Formula	Space group	Case	Functional	Remark	Result
Co3Sn4	R-3m	-	r²SCAN	-	bulk elastic modulus 117 GPa
beta-KBiSe2	-	-	HSE06 with spin-orbit coupling where it matters, averaged at 300 K	-	avg. mh* at the HSE06 level 1.44 m₀
BiO2	C2/c	at 300 K	r²SCAN	-	median mean free path of heat carriers 20 nm; median group velocity of heat-carrying phonons 2.0 km s⁻¹; median relaxation time τ of the heat carriers 11 ps
InAlW2O8 (0001)	P-3m1	outermost layer half a layer of In, subsurface O, from the bulk band edges	HSE06	-	CBM depth below vacuum 2.05 eV
A15 Mo3Ge (211)	-	outermost layer Mo, subsurface MoGe	r²SCAN	-	surface energy per unit area 2.55 J m-2
Na2Mn2S3	C2/c	-	r²SCAN	-	CBM effective mass 4.50 m₀
CsBr3 (cesium tribromide)	Pnma	hole carriers	HSE06 + SOC	-	maximum PF/τ at 300 K 10 ×10¹⁰ W/(m K² s); maximum PF/τ at 600 K 11 ×10¹⁰ W/(m K² s); maximum PF/τ at 900 K 9.8 ×10¹⁰ W/(m K² s)
Y2Pt4InGa3	P-4m2	-	r²SCAN	-	real part of the relative permittivity at 633 nm -5.1; ε″(633 nm) 10
Cu3VTe3S	R3m	substitutional Si on the vanadium site, under the most favorable growth conditions for the defect	r2SCAN with HSE06 band edges	-	ΔHf (EF = E_VBM + Eg/2) 0.94 eV
Y4O5Te (01-12)	P-3m1	-	r²SCAN	-	surface energy per unit area 0.65 J m-2
RbZnRuCl6	P312	-	r2SCAN+rVV10 shifted to the HSE06 gap	-	static refractive index n(0) 1.84; ion-clamped dielectric constant 3.38; refractive index n (λ = 589 nm) 2.13; long-wavelength birefringence 0.077; birefringence Δn at 589 nm 0.412; direct absorption onset at α = 1 μm⁻¹ 2.08 eV
ZnAl2GeO6	P-3m1	-	rVV10	-	lowest optical-branch frequency at the BZ center (negative for an imaginary mode) 47.70 cm-1
MgRuCl6	P-31m	-	r2SCAN+rVV10 shifted to the HSE06 gap	-	calculated onset–gap separation (E_onset − E_gap) 0.03 eV; direct absorption onset at α = 10 μm⁻¹ 2.91 eV; absorption coefficient at 589 nm from direct transitions 3.4 per μm; ideal solar conversion efficiency of a 0.5 micron thick PV cell without phonon-assisted absorption 16.6 %
Mg3Pd4Ga2	P-3m1	(0001) in-plane biaxial strain of +1.2%	HSE06	doubtful	strain energy Es 3.264 meV/atom
BaCaGa4O8	Imm2	-	r²SCAN	-	splitting of the top two valence bands 0.03 eV
Cs2NdTbS4	P-3m1	-	r2SCAN+rVV10	-	mean atomic volume 29.8 Å3/atom
MgCoSi2O6	C2/c	-	r2SCAN+U	-	distance to the convex hull 20 meV/atom; mass density 3.82 g/cm^3
W2MoTe6	P3m1	-	r2SCAN+rVV10	-	CBM effective mass 0.72 m₀
hexagonal zirconium monoxide	P-62m	-	r²SCAN	-	shear modulus μ 127 GPa; Young's modulus 317 GPa
Co(0001)/1L BiOBr junction	-	-	r2SCAN+rVV10	-	unrelaxed work of separation W_sep 0.461 J m-2; monolayer–substrate separation 2.71 Å; work function Φ of the contact 5.19 eV; change in vacuum level upon adsorption of the 2D material -0.808 eV
ScZr2Zn	Immm	-	r²SCAN	-	Vzz at the Sc nucleus -2.59 ×10²¹ V/m²; electric field gradient asymmetry η at the scandium nucleus 0.41; absolute value of the nuclear quadrupole coupling constant of scandium 13.8 MHz; highest zero-field quadrupole resonance frequency of the Sc nuclei 2.90 MHz; Vzz at the Zr nucleus 8.20 ×10²¹ V/m²; electric field gradient asymmetry η at the zirconium nucleus 0.42
NaY(PO4)F	C2/m	substitutional Zr on the Y site, under the most favorable growth conditions for the defect	r2SCAN with HSE06 band edges	-	charge-state +1 formation energy (EF at the VB maximum) -3.55 eV; charge-state 0 formation energy (EF at the VB maximum) 1.84 eV; charge-state -1 formation energy (EF at the VB maximum) 8.76 eV
TaTiMo2P4	Amm2	-	PBEsol	-	lowest optical-branch frequency at the BZ center (negative for an imaginary mode) 123.8 cm-1; electron-phonon coupling constant λ 0.223; average distance an electron travels between collisions at 300 K 9.134 nm
LuAgMgTe3	R3m	-	strained cells' levels (r2SCAN, without spin-orbit coupling)	-	electron deformation potential 1.6 eV
SrYZn2	P4/mmm	-	r²SCAN	-	reflectance at 450 nm 55 %; reflectance at 550 nm 47 %; reflectance at 633 nm 49 %; reflectance at 650 nm 49 %
ScHf3Zr3	P63/m	-	r²SCAN	-	real part of the relative permittivity at 633 nm 2.2; ε″(633 nm) 27
RuAsSe	P21/c	-	r²SCAN	-	second-order elastic constant C46 -22.6 GPa
InHf2(PO4)3	R-3c	-	r²SCAN	-	mean atomic volume 14.7 Å3/atom
TiSi3C4	P-4m2	-	r²SCAN	doubtful	CBM effective mass 0.38 m₀
P63/mmc AuSn(0001) on Pmn21 Ag3PS4(010)	-	-	r2SCAN+rVV10	-	shortest interatomic distance across the interface 2.39 Å; interface dipole barrier -0.369 eV
Li2CaO2	P-3m1	-	r2SCAN+rVV10	-	mass density 2.76 g/cm^3; signed distance to the hull of all other phases (positive above) 27 meV/atom; energy of cohesion 4.72 eV/atom
BaMgRh	P4/nmm	-	r²SCAN	-	worst-axis resistivity scaling figure of merit ρ0 × λ 36.7 ×10⁻¹⁶ Ω m²